pyrite-type PdN<sub>2</sub> (Pa-3), Cd on the Pd site, 12.5% Cd-doped by r2SCAN (remark: doubtful) -> per-atom volume change ΔV/V<sub>0</sub> 2.766 %
GaNbO<sub>4</sub> (C2/m), under biaxial strain of +1.5% in the (001) plane, other dimensions fixed by PBEsol -> softest optical mode frequency at q = 0 (negative if unstable) 98.86 cm⁻¹, relative permittivity ε<sub>r</sub> (electronic contribution, averaged over directions) 4.617, zero-frequency electronic refractive index (directional average) 2.149
La<sub>4</sub>Zn<sub>3</sub>Sn (R-3m) by r2SCAN -> CIELAB lightness 80, CIELAB red-green coordinate a* 0.00, CIELAB b* 0.00, chroma in the CIE L*a*b* colour space 0.00
K2PdO3 (P63/mcm) by r2SCAN -> number of electrons in occupied 3p states per K atom 5.9, centre of gravity of the occupied K 3p states with respect to the top of the valence band -12.88 eV, number of electrons in occupied 4d states per Pd atom 7.9, centre of gravity of the occupied Pd 4d states with respect to the top of the valence band -3.59 eV, number of electrons in occupied 2p states per O atom 5.0, centre of gravity of the occupied O 2p states with respect to the top of the valence band -2.37 eV
PbCrAsO<sub>6</sub> (P312) by r2SCAN+U shifted to the HSE06 gap -> RI at 589 nm (polarization ⊥ c) 2.19, n<sub>c</sub>(589 nm) 1.67
Sr<sub>2</sub>OsN<sub>4</sub> (P2<sub>1</sub>/m) by r2SCAN -> electron effective mass along b 0.83 m0, electron effective mass along [001] 1.1 m0, electron effective mass perpendicular to the bc plane 2.6 m0
KTl2UCl6 (C2/m) by r2SCAN+U -> splitting between the top valence band and the next same-spin band 0.00 eV, ΔE to VB top of opposite spin 2.94 eV
K<sub>4</sub>GaCl<sub>5</sub> (I4/m) by HSE06 -> calculated E<sub>g</sub> 4.5 eV